Q: What does r²SCAN+rVV10 give for CuAlF6 in R-3?
A: The cell volume V (hexagonal axes, Z = 3) is 248.4 Å³.

Q: What does MACE-MPA-0+D3(BJ) (machine-learned potential) give for CdHgSeS in Cc?
A: The unit cell volume (16 atoms) is 438.6 Å³.

Q: What does HSE06 give for ordered Mg0.5Zn0.5Pd in P4/mmm?
A: The unit cell volume (4 atoms) is 59.80 Å³.

Q: What does PBEsol give for Sn2STe in Cm?
A: The volume of the unit cell is 216.7 Å³ and the number of formula units Z is 2.

Task: estimate the r2SCAN result for NbCo3B2 in P6/mmm.
Answer: volume of the unit cell 58.26 Å³ and number of formula units Z 1

Q: What does HSE06 give for LuTaO4 in I4_1/amd?
A: The unit cell volume (24 atoms) is 342.1 Å³.

Task: estimate the r²SCANh result for MgZnIn4Ge2N8 in Pm.
Answer: unit cell volume 213.8 Å³ and number of formula units Z 1

Q: What does r²SCAN+rVV10 give for CsAgBr2 in Cmcm?
A: The unit cell volume (Z = 4) is 528.5 Å³.